| crystal | space group | theory | result |
|---|---|---|---|
| C10H10Cl6N2O2U | P-1 | r2SCAN+rVV10 | U 5f electron count per atom (filled states) 2.7; occupied U 5f band centre relative to the VBM -1.45 eV; C 2p electron count per atom (filled states) 2.7; occupied C 2p band centre relative to the VBM -4.90 eV; O 2p electron count per atom (filled states) 4.4; occupied O 2p band centre relative to the VBM -2.34 eV |
| CoFeNiPt | Pmmm | r²SCAN | Pt 5d electron count per atom (filled states) 9.0; Pt 5d-band center vs. EF (occupied states) -4.00 eV |
| C12H13N5O5 | P2_1 | r2SCAN+rVV10 | N 2p electron count per atom (filled states) 3.5; occupied N 2p band centre relative to the VBM -5.35 eV |
| In3Mn2Zr3 | P-62m | r²SCAN | In 5p electron count per atom (filled states) 2.3; In 5p-band center vs. EF (occupied states) -2.68 eV |